Simulation summary

DFT-HSE06 run on C11H9N5OS in No. 2 finished: computed band gap = 4.3 eV
DFT-r2SCAN run on ZnSc4Se3 in Cmmm finished: E_f = -1.4 eV per atom
r²SCAN with HSE06 band edges run on monoclinic hafnium dioxide in No. 14, Ta_i defect, optimal growth conditions for forming the defect finished: formation energy (charge +5, Fermi level at VBM) = -10.21 eV, formation energy (charge +4, Fermi level at VBM) = -8.07 eV, formation energy (charge +3, Fermi level at VBM) = -5.10 eV, formation energy (charge +2, Fermi level at VBM) = -1.87 eV, formation energy (charge +1, Fermi level at VBM) = 2.23 eV, formation energy (charge 0, Fermi level at VBM) = 6.62 eV
HSE06+SOC run on TiP2O6F2 in No. 164, positive charge carriers (holes) finished: thermoelectric power (TEP) at 300 K with doping of 1e+18 per cubic centimetre = 638 uV/K, thermoelectric power (TEP) at 300 K with doping of 1e+19 per cubic centimetre = 440 uV/K, thermoelectric power (TEP) at 300 K with doping of 1e+20 per cubic centimetre = 243 uV/K, thermoelectric power (TEP) at 300 K with doping of 1e+21 per cubic centimetre = 64 uV/K